Simulation summary

[r2SCAN] ZnMnCr₄Se₈ (F-43m): magnetic moment on the manganese atom = 4.21 Bohr magnetons, magnetic moment on the chromium atom = 2.99 Bohr magnetons
[r2SCAN] ScTi₃Fe₈ (R3m): magnetic moment on the scandium atom = -0.55 Bohr magnetons
[r2SCAN] CrMnIr4Ga2 (P4/mmm): magnetic moment on the manganese atom = 3.83 Bohr magnetons, magnetic moment on the iridium atom = 0.22 Bohr magnetons
[r2SCAN+rVV10] Sr₃Pa₂PuP₆ (C2/m): magnetic moment on the protactinium atom = 0.18 Bohr magnetons, magnetic moment on the plutonium atom = 4.75 Bohr magnetons
[r2SCAN] Fe2CoNi8 (C2/m): magnetic moment on the iron atom = 3.06 Bohr magnetons, magnetic moment on the cobalt atom = 2.09 Bohr magnetons
[r2SCAN] Co2Ni3Pt2 (C2/m): magnetic moment on the cobalt atom = 2.10 Bohr magnetons, magnetic moment on the platinum atom = 0.37 Bohr magnetons
[r2SCAN] MnPt₄Al₃ (R-3m): magnetic moment on the manganese atom = 4.10 Bohr magnetons
[r2SCAN+U] RbNaPuBr₆ (P-31c): magnetic moment on the plutonium atom = 4.02 Bohr magnetons, magnetic moment on the bromine atom = -0.04 Bohr magnetons
[r2SCAN] Co₃NiPt₁₂ (P4/mmm): magnetic moment on the nickel atom = 0.96 Bohr magnetons
[r2SCAN] CoNiRh (P2₁/m): magnetic moment on the cobalt atom = 2.13 Bohr magnetons, magnetic moment on the nickel atom = 0.91 Bohr magnetons, magnetic moment on the rhodium atom = 0.83 Bohr magnetons
[r2SCAN] Y5Si2Te (I4/mcm): magnetic moment on the silicon atom = -0.04 Bohr magnetons
[r2SCAN] HfFeCo₄ (F-43m): magnetic moment on the hafnium atom = -0.35 Bohr magnetons, magnetic moment on the iron atom = 3.12 Bohr magnetons, magnetic moment on the cobalt atom = 1.72 Bohr magnetons
[r2SCAN] LiFePt₆ (Fm-3m): magnetic moment on the iron atom = 3.52 Bohr magnetons, magnetic moment on the platinum atom = 0.18 Bohr magnetons
[r2SCAN+rVV10] Cs2NaGdI6 (Fm-3m): magnetic moment on the gadolinium atom = 7.00 Bohr magnetons
[r2SCAN+U] K₃CaPu₂O₆ (C2/m): magnetic moment on the plutonium atom = 4.04 Bohr magnetons
[r2SCAN+U] CuMg₆MnO₈ (P4/mmm): magnetic moment on the copper atom = 0.52 Bohr magnetons, magnetic moment on the manganese atom = 4.03 Bohr magnetons